## Li3Ni2CoO6 [C2/m, monoclinic]
r2SCAN+U results
energy above the hull (EAH): 14 meV per atom
D_calc: 4.90 g/cm³

## SrWO4 (112) (I4_1/a) with a La2O3 (0001) (P-3m1) overlayer
r2SCAN+rVV10 with HSE06 band edges results
E_v(La2O3) - E_v(SrWO4): 1.38 eV
E_c(La2O3) - E_c(SrWO4): 0.708 eV

## CuAu-type In0.5Ga0.5P, point defect Ce_In
r2SCAN with HSE06 band edges results
remark: further charges may be stable
N_unpaired (q = +1): 0.00
N_unpaired (q = 0): 1

## Zn3Fe9(PO4)8 [P-1, triclinic]
r2SCAN+U results
mean atomic volume: 11.6 Å^3/atom